Formula & Space group & System & Theory & Remark & Highest Γ-point phonon frequency [cm^-1] \\
\hline
Cs$_{3}$KLi$_{2}$P$_{2}$ & Pm & - & DFT (PBEsol) & without LO-TO splitting & 506 \\
monoclinic hafnium molybdate & C2/c & - & DFT (PBEsol) & without LO-TO splitting & 1004 \\
lithium trivanadate & P2$_{1}$/m & - & r2SCAN meta-GGA & without LO-TO splitting & 1063 \\
monoclinic Mg8 S1 Se1 Te6 & Pm & - & PET-MAD-S 1.6+D3(BJ) (machine-learned potential) & without LO-TO splitting & 328 \\
As$_{4}$Ba$_{2}$In$_{2}$Sr & C2/m & - & r2SCAN+rVV10 & without LO-TO splitting & 218 \\
CuGaLaSr & F$\bar{4}$3m & - & HSE06 hybrid DFT & without LO-TO splitting & 135 \\
AlCo$_{2}$Fe & Fm$\bar{3}$m & +1.5% uniaxial strain along [111] & SevenNet-0 (machine-learned potential) & without LO-TO splitting & 315 \\
CsK2BiF6 & R3 & on the lattice of CsRb2BiF6 & r2SCAN meta-GGA & without LO-TO splitting & 412 \\
FeCuC5N6O & I4mm & +2.4% biaxial strain in the (001) plane & DFT (PBEsol) & without LO-TO splitting & 2199 \\
XA-type AlFeMn$_{2}$ & - & - & DFT (PBEsol) & doubtful; without LO-TO splitting & 383 \\
CCsNO & R3m & - & DFT (PBEsol) & without LO-TO splitting & 2222 \\
Pd4SiGe3 & Pmm2 & - & DFT (PBEsol) & without LO-TO splitting & 348 \\
Al$_{3}$BNP$_{3}$ & Cm & at 2 GPa & DFT (PBEsol) & without LO-TO splitting & 736 \\
Cd$_{5}$Hg$_{3}$S$_{8}$ & P3m1 & - & Stillinger-Weber (force field) & without LO-TO splitting & 378 \\
PbSe$_{3}$Zr & Pnma & - & PET-OMAD-S (machine-learned potential) & without LO-TO splitting & 243 \\
O$_{4}$ScY & Cm & +1% biaxial strain in the (010) plane & r2SCAN meta-GGA & without LO-TO splitting & 920 \\
TiNiZn4Cd2 & P4/mmm & - & MACE-MPA-0 (machine-learned potential) & doubtful: it relaxed to a cell whose proportions differ from the given one's by over 8%; without LO-TO splitting & 221 \\
GeIO$_{6}$Sc & P312 & - & DFT (PBEsol) & without LO-TO splitting & 619 \\
Al$_{2}$In$_{4}$N$_{3}$P$_{3}$ & C222 & - & DFT (PBEsol) & without LO-TO splitting & 559 \\
BrCd$_{2}$Cl$_{5}$Cs$_{2}$ & Cm & - & r2SCAN meta-GGA & without LO-TO splitting & 235 \\
rock-salt calcium telluride & - & - & r2SCAN+rVV10 & without LO-TO splitting & 164 \\
AgCsRbSb & P2$_{1}$/m & - & MACE-MPA-0 (machine-learned potential) & without LO-TO splitting & 191 \\
Pd$_{7}$Ti & P$\bar{6}$m2 & - & EAM (force field) & without LO-TO splitting & 263 \\
Mg2Hg2Se3Te & R3m & - & r2SCAN meta-GGA & without LO-TO splitting & 312 \\
CdSe$_{5}$Sn$_{4}$ & I4/m & - & SevenNet-l3i5 (machine-learned potential) & doubtful: the cell's symmetry or starting geometry may have kept it from a lower structure; without LO-TO splitting & 134 \\
Mg$_{2}$Zr$_{3}$ & R$\bar{3}$m & - & r2SCAN meta-GGA & without LO-TO splitting & 298 \\
HgMg3SeTe3 & P3m1 & - & PET-OMat-S (machine-learned potential) & without LO-TO splitting & 287 \\
Mn2P3O10 & P21/m & - & r2SCAN+U & has imaginary modes; without LO-TO splitting & 1196 \\
BH$_{10}$Li$_{4}$N$_{3}$ & I2$_{1}$3 & - & r2SCAN meta-GGA & without LO-TO splitting & 3498 \\
AgTi$_{2}$ & I4/mmm & - & r2SCAN meta-GGA & without LO-TO splitting & 294 \\
CHf$_{4}$P & I4$_{1}$md & - & SevenNet-0 (machine-learned potential) & without LO-TO splitting & 559 \\
B$_{3}$Ba$_{4}$O$_{10}$Tb & Cm & - & r2SCAN meta-GGA & without LO-TO splitting & 1308 \\